Computed values

[r²SCAN] trigonal Be3Zn3S5Se (space group #156), +2% biaxial strain parallel to (0001), zero out-of-plane strain: static dielectric constant = 8.6
[HSE] monoclinic GaB2AlN3As (space group #6): formation energy = -0.39 eV per atom
[r2SCAN, from the optical spectrum] tetragonal iridium oxide (space group #136): plasma energy of the free electrons = 3.91 eV
[r²SCAN] rhombohedral PdAl4Si (space group #166), Zn-on-Al substitution (ZnAl) (4-fold site), substituted fraction x = 1/16 (remark: doubtful): substitution energy = 0.18 eV
[r2SCAN+rVV10] BiRuO5 (space group P1): elastic constant (C44) = 19.4 GPa, elastic constant (C55) = 10.5 GPa, elastic constant (C66) = 9.8 GPa, elastic constant (C14) = -1.7 GPa, elastic constant (C15) = 4.7 GPa, elastic constant (C16) = 15.2 GPa
[r²SCAN] cubic Fe3Ir (space group #225): volume = 12.7 Å³ per atom
[r²SCAN] NiSnAs (space group P21/c): colour CIELAB (L*) = 81, colour CIELAB (a*) = 3, colour CIELAB (b*) = -1, colour CIELAB (C*) = 3
[r2SCAN shifted to the HSE06 gap] orthorhombic GaMo3S6 (space group #44): computed onset above band gap = 0.22 eV, onset of direct absorption at 10 per μm = 2.45 eV, direct absorption at 589 nm = 7.4 per μm, efficiency of an ideal solar cell 0.5 μm thick by direct absorption = 21.9 %
[r2SCAN+U+rVV10] triclinic CoSbF6 (space group #2): volume = 13.1 Å³ per atom
[r²SCAN] HfTiZn6 (space group P-6m2): quadrupole coupling size (Ti) = 8.28 MHz, highest NQR line (Ti) = 1.77 MHz
[r²SCAN] tetragonal LaHfTiIr2 (space group #119): interband ε2 (0.5 eV) = 59, interband ε2 (0.75 eV) = 30, interband ε2 (1 eV) = 25, interband ε2 (1.25 eV) = 22, interband ε2 (1.5 eV) = 25, interband ε2 (2 eV) = 20
[r2SCAN+rVV10] triclinic C12H17NO5S (space group #2): distance to the next valence band = 0.00 eV
[r²SCAN] KCuPaS4 (space group P21/m): colour CIELAB (L*) = 68, colour CIELAB (a*) = -4, colour CIELAB (b*) = 13, colour CIELAB (C*) = 13
[HSE] NaLaZr2N4 (space group R-3m): computed band gap = 2.01 eV
[r²SCAN] SrSiF (space group R-3m): mean phonon frequency (Sr) = 134 cm-1, mean phonon frequency (Si) = 270 cm-1, mean phonon frequency (F) = 244 cm-1
[r2SCAN+rVV10] triclinic C15H11FN2O3S (space group #2): mean Bader basin volume (C) = 10.1 Å³, mean Bader basin volume (H) = 5.8 Å³, mean Bader basin volume (O) = 16.9 Å³, mean Bader basin volume (N) = 16.0 Å³, mean Bader basin volume (S) = 5.5 Å³, mean Bader basin volume (F) = 15.4 Å³